Within r²SCAN+rVV10, S1 Te4 Zn5 (P3m1) is found to have a net moment of 0.00 μB per atom. Within HSE06+SOC, the junction between Ge and SiGe (40.625% Ge), coherently strained to (001)-oriented Si is found to have an electron barrier from the first layer into the second of -0.257 eV, a hole barrier from the first layer into the second of 0.633 eV, a calculated first layer's gap of 0.455 eV and a calculated second layer's gap of 0.831 eV.